First-principles data

[r2SCAN, harmonic] tetragonal Mg2Zr3N5 (space group I4/mmm): ratio of the lowest phonon gap's upper edge to its lower (1 if there is no gap) by r2SCAN = 1, zero-point energy by r2SCAN = 67.1 meV per atom, vibrational entropy at 298 K by r2SCAN = 169 J/(mol K)
[r2SCAN, harmonic] trigonal MgZn2N2 (space group P-3m1): ratio of the lowest phonon gap's upper edge to its lower (1 if there is no gap) by r2SCAN = 1, zero-point energy by r2SCAN = 55.7 meV per atom, vibrational entropy at 298 K by r2SCAN = 115.0 J/(mol K)
[r2SCAN, harmonic] OsAsP (space group Pmn21): ratio of the lowest phonon gap's upper edge to its lower (1 if there is no gap) by r2SCAN = 1.05, zero-point energy by r2SCAN = 46.9 meV per atom, vibrational entropy at 298 K by r2SCAN = 72.9 J/(mol K)
[r2SCAN, harmonic] hexagonal Li2Rh (space group P6/mmm): ratio of the lowest phonon gap's upper edge to its lower (1 if there is no gap) by r2SCAN = 1, zero-point energy by r2SCAN = 49.6 meV per atom, vibrational entropy at 298 K by r2SCAN = 73.5 J/(mol K)
[r2SCAN, harmonic] MgSiO3 (space group R32): ratio of the lowest phonon gap's upper edge to its lower (1 if there is no gap) by r2SCAN = 1, zero-point energy by r2SCAN = 93.0 meV per atom, vibrational entropy at 298 K by r2SCAN = 53.5 J/(mol K) [measured: MgSiO3 (enstatite, Pbca): standard entropy 67.9 J/(mol K) (298 K)]
[r2SCAN, harmonic] tetragonal CuBe2BS4 (space group I-4): ratio of the lowest phonon gap's upper edge to its lower (1 if there is no gap) by r2SCAN = 1.13, zero-point energy by r2SCAN = 68.9 meV per atom, vibrational entropy at 298 K by r2SCAN = 140.0 J/(mol K)
[r2SCAN, harmonic] orthorhombic LaSi (lanthanum monosilicide) (space group Cmcm): ratio of the lowest phonon gap's upper edge to its lower (1 if there is no gap) by r2SCAN = 1.34, zero-point energy by r2SCAN = 30.9 meV per atom, vibrational entropy at 298 K by r2SCAN = 68.6 J/(mol K)
[r2SCAN, harmonic] tetragonal InAlAs2 (space group P-4m2): ratio of the lowest phonon gap's upper edge to its lower (1 if there is no gap) by r2SCAN = 1.2, zero-point energy by r2SCAN = 35.3 meV per atom, vibrational entropy at 298 K by r2SCAN = 132.0 J/(mol K)
[r2SCAN+rVV10, harmonic] orthorhombic CsLi2BS3 (space group Pnma): ratio of the lowest phonon gap's upper edge to its lower (1 if there is no gap) by r2SCAN = 1.38, zero-point energy by r2SCAN = 54.7 meV per atom, vibrational entropy at 298 K by r2SCAN = 197.4 J/(mol K)
[r2SCAN, harmonic] Sc2CuSe (space group Cmcm): ratio of the lowest phonon gap's upper edge to its lower (1 if there is no gap) by r2SCAN = 1, zero-point energy by r2SCAN = 30.3 meV per atom, vibrational entropy at 298 K by r2SCAN = 133.2 J/(mol K)
[r2SCAN, harmonic] orthorhombic Zr3GeN (space group Cmcm): ratio of the lowest phonon gap's upper edge to its lower (1 if there is no gap) by r2SCAN = 1.63, zero-point energy by r2SCAN = 44.4 meV per atom, vibrational entropy at 298 K by r2SCAN = 129.5 J/(mol K)
[r2SCAN, harmonic] hexagonal Ta3AlC2 (space group P63/mmc): ratio of the lowest phonon gap's upper edge to its lower (1 if there is no gap) by r2SCAN = 1.21, zero-point energy by r2SCAN = 63.0 meV per atom, vibrational entropy at 298 K by r2SCAN = 132.0 J/(mol K)
[r2SCAN, harmonic] tetragonal Li4Au2InSn (space group P-4m2): ratio of the lowest phonon gap's upper edge to its lower (1 if there is no gap) by r2SCAN = 1.16, zero-point energy by r2SCAN = 35.4 meV per atom, vibrational entropy at 298 K by r2SCAN = 276.0 J/(mol K)
[r2SCAN, harmonic] orthorhombic Co5Pt (space group Cmmm): ratio of the lowest phonon gap's upper edge to its lower (1 if there is no gap) by r2SCAN = 1, zero-point energy by r2SCAN = 34.4 meV per atom, vibrational entropy at 298 K by r2SCAN = 179.4 J/(mol K)
[r2SCAN, harmonic] tetragonal Pd5Cd2Tl (space group I4/mmm): ratio of the lowest phonon gap's upper edge to its lower (1 if there is no gap) by r2SCAN = 1, zero-point energy by r2SCAN = 21.7 meV per atom, vibrational entropy at 298 K by r2SCAN = 330.4 J/(mol K)
[r2SCAN, harmonic] orthorhombic Y2Ga3Si (space group Pmm2): ratio of the lowest phonon gap's upper edge to its lower (1 if there is no gap) by r2SCAN = 1.13, zero-point energy by r2SCAN = 32.3 meV per atom, vibrational entropy at 298 K by r2SCAN = 201.6 J/(mol K)
[r2SCAN, harmonic] tetragonal Ac4Bi2MgO4 (space group I4/mmm): ratio of the lowest phonon gap's upper edge to its lower (1 if there is no gap) by r2SCAN = 1, zero-point energy by r2SCAN = 35.1 meV per atom, vibrational entropy at 298 K by r2SCAN = 388 J/(mol K)
[r2SCAN, harmonic] orthorhombic Ca2SiSe4 (space group Pnma): ratio of the lowest phonon gap's upper edge to its lower (1 if there is no gap) by r2SCAN = 1.53, zero-point energy by r2SCAN = 32.9 meV per atom, vibrational entropy at 298 K by r2SCAN = 244.3 J/(mol K)
[r2SCAN, harmonic] orthorhombic LuB2C2 (space group Pbam): ratio of the lowest phonon gap's upper edge to its lower (1 if there is no gap) by r2SCAN = 1.53, zero-point energy by r2SCAN = 111.6 meV per atom, vibrational entropy at 298 K by r2SCAN = 62.5 J/(mol K)
[r2SCAN, harmonic] monoclinic BaSnIr2O6 (space group C2/m): ratio of the lowest phonon gap's upper edge to its lower (1 if there is no gap) by r2SCAN = 1.47, zero-point energy by r2SCAN = 65.2 meV per atom, vibrational entropy at 298 K by r2SCAN = 208 J/(mol K)
[r2SCAN, harmonic] tetragonal Co3P (tricobalt phosphide) (space group P4/nmm): ratio of the lowest phonon gap's upper edge to its lower (1 if there is no gap) by r2SCAN = 1.21, zero-point energy by r2SCAN = 49.2 meV per atom, vibrational entropy at 298 K by r2SCAN = 90.4 J/(mol K), harmonic heat capacity per volume at 298 K by r2SCAN = 3.23 MJ/(m³·K)
[r2SCAN, harmonic] tetragonal Na2InAlS4 (space group I-4): ratio of the lowest phonon gap's upper edge to its lower (1 if there is no gap) by r2SCAN = 1.11, zero-point energy by r2SCAN = 39.2 meV per atom, vibrational entropy at 298 K by r2SCAN = 252.0 J/(mol K)
[r2SCAN, harmonic] tetragonal HfZr3Pd2 (space group P4mm): ratio of the lowest phonon gap's upper edge to its lower (1 if there is no gap) by r2SCAN = 1, zero-point energy by r2SCAN = 23.7 meV per atom, vibrational entropy at 298 K by r2SCAN = 237.0 J/(mol K)
[r2SCAN+rVV10, harmonic] half-Heusler TaRuSb: ratio of the lowest phonon gap's upper edge to its lower (1 if there is no gap) by r2SCAN = 1.05, zero-point energy by r2SCAN = 32.1 meV per atom, vibrational entropy at 298 K by r2SCAN = 96.0 J/(mol K)
[r2SCAN, harmonic] trigonal RbCaAu2As2 (space group P-3m1): ratio of the lowest phonon gap's upper edge to its lower (1 if there is no gap) by r2SCAN = 1.2, zero-point energy by r2SCAN = 19.8 meV per atom, vibrational entropy at 298 K by r2SCAN = 275.4 J/(mol K)
[r2SCAN+rVV10, harmonic] orthorhombic Ca3Cu4Ge4 (space group Immm): ratio of the lowest phonon gap's upper edge to its lower (1 if there is no gap) by r2SCAN = 1, zero-point energy by r2SCAN = 28.9 meV per atom, vibrational entropy at 298 K by r2SCAN = 383 J/(mol K)
[r2SCAN, harmonic] orthorhombic ScSbO4 (space group Cmmm): ratio of the lowest phonon gap's upper edge to its lower (1 if there is no gap) by r2SCAN = 1, zero-point energy by r2SCAN = 73.4 meV per atom, vibrational entropy at 298 K by r2SCAN = 97.8 J/(mol K)
[r2SCAN, harmonic] orthorhombic Mo5B6 (space group Cmmm): ratio of the lowest phonon gap's upper edge to its lower (1 if there is no gap) by r2SCAN = 1.53, zero-point energy by r2SCAN = 75.4 meV per atom, vibrational entropy at 298 K by r2SCAN = 180 J/(mol K)
[r2SCAN+rVV10, harmonic] orthorhombic ScTe5 (space group Cmcm): ratio of the lowest phonon gap's upper edge to its lower (1 if there is no gap) by r2SCAN = 1.15, zero-point energy by r2SCAN = 20.1 meV per atom, vibrational entropy at 298 K by r2SCAN = 271.8 J/(mol K)
[r2SCAN, harmonic] orthorhombic Sc2Pt5Al (space group Pbam): ratio of the lowest phonon gap's upper edge to its lower (1 if there is no gap) by r2SCAN = 1.25, zero-point energy by r2SCAN = 29.2 meV per atom, vibrational entropy at 298 K by r2SCAN = 287.2 J/(mol K)
[r2SCAN, harmonic] tetragonal Ti7AgAl24 (space group P4/mmm): ratio of the lowest phonon gap's upper edge to its lower (1 if there is no gap) by r2SCAN = 1, zero-point energy by r2SCAN = 47.4 meV per atom, vibrational entropy at 298 K by r2SCAN = 733 J/(mol K)
[r2SCAN, harmonic] cubic MoSi (space group P213): ratio of the lowest phonon gap's upper edge to its lower (1 if there is no gap) by r2SCAN = 1.11, zero-point energy by r2SCAN = 45.3 meV per atom, vibrational entropy at 298 K by r2SCAN = 50.0 J/(mol K)